First-principles data

DFT (PBEsol) run on rhombohedral Ag2Au2Mg3 (R-3m) finished: volume of the conventional unit cell (hexagonal axes, Z = 3) = 364.9 Å³, volume per atom = 17.38 Å³
r2SCAN meta-GGA run on monoclinic Ag2RbF7 (C2/c) finished: volume of the conventional unit cell = 660.8 Å³, number of atoms in the cell = 40
PET-MAD-S 1.6 (machine-learned potential) run on beta-HGaO2 (Pmn21) finished: volume of the conventional unit cell = 63.15 Å³, number of formula units Z = 2, volume per atom = 7.893 Å³
r2SCAN meta-GGA run on rhombohedral Sn4Ru4Ti3 (R-3m) finished: volume of the conventional unit cell (hexagonal axes, 33 atoms) = 623.7 Å³, volume per atom = 18.90 Å³
r2SCAN meta-GGA run on Fe2SbO6 (P-421m) finished: volume of the conventional unit cell = 191.9 Å³, number of formula units Z = 2, volume per atom = 10.66 Å³
r2SCAN+D3(BJ) run on cubic dicalcium plumbide (Fm-3m) finished: volume of the conventional unit cell = 428.7 Å³, number of formula units Z = 4
MEAM (force field) run on tetragonal CuZr (P4/nmm) finished: volume of the conventional unit cell = 68.97 Å³, number of atoms in the cell = 4
PET-OMat-S (machine-learned potential) run on trigonal Pb2SiGeSn2 (P3m1) finished: volume of the conventional unit cell = 202.3 Å³, number of atoms in the cell = 6, volume per atom = 33.72 Å³
DFT-LDA run on hexagonal GaIn2Mg3Sr3 (P-62m) finished: volume of the conventional unit cell = 248.3 Å³, number of formula units Z = 1
DFT (PBEsol) run on monoclinic Hg3ZnS2Se2 (C2) finished: volume of the conventional unit cell = 406.4 Å³, number of atoms in the cell = 16
r2SCAN+rVV10 run on Rb2Ge2Si2O7 (R-3m) finished: volume of the conventional unit cell (hexagonal axes, Z = 3) = 629.1 Å³
r2SCAN+rVV10 run on triclinic TaTlBr5Cl3 (P-1) finished: volume of the conventional unit cell (20 atoms) = 583.2 Å³